First-principles data

PaBe13 (Fm-3c) | r2SCAN | protactinium electric field gradient (V_zz) 0.00 ×10²¹ V/m²
MgZrN2 (R-3m) | r2SCAN | theoretical bandgap energy 1.45 eV
CsCl-type YAl | HSE06 | formation energy -0.50 eV/atom
MgRh2P (Cmcm) | r2SCAN | reflectivity (450 nm) 42 % | reflectivity (550 nm) 40 % | reflectivity (633 nm) 41 % | reflectivity (650 nm) 42 %
Ta4SnC2S (P-6m2) | r2SCAN | V/N 14.7 Å³/atom
Sc4NiSi8 (Pmm2) | r2SCAN | scandium 3d density of states at the Fermi energy per eV per scandium atom 0.40 | nickel 3d density of states at the Fermi energy per eV per nickel atom 0.23 | silicon 3p density of states at the Fermi energy per eV per silicon atom 0.17
WZn7 (Fm-3m) | r2SCAN | shortest W–Zn bond length 2.72 Å | nearest-neighbour Zn–Zn distance 2.72 Å
Mg3Pt4Cu (P4/mmm) | r2SCAN | copper electric field gradient (V_zz) -1.82 ×10²¹ V/m² | η_Q(Cu) 0.00 | magnitude of C_Q(Cu) 9.67 MHz | Cu NQR frequency ν_NQR (highest line) 4.83 MHz
Y3ScO6 (R-3), O vacancy, site 18f at 0.03 0.21 0.4 | r²SCAN with HSE06 band edges (remark: further charges may be stable) | charge-state transition level (-1/-2) referenced to the VBM 6.03 eV | charge-state transition level (-1/-2) under the CBM 0.19 eV
NbW5Mo4 (P4/mmm) | r2SCAN | elastic constant C11 504 GPa | elastic constant C12 178 GPa | elastic constant C13 178 GPa | elastic constant C33 495 GPa | elastic constant C44 116 GPa | elastic constant C66 118 GPa
a-W50B26Ta24 | r2SCAN (remark: a learned potential made the glass) | Kubo–Greenwood electrical resistivity at 300 K 174 uOhm cm
Sr2Ag7 (R-3m) | r2SCAN | mean Sr Bader volume 20.3 Å^3 | mean Ag Bader volume 22.9 Å^3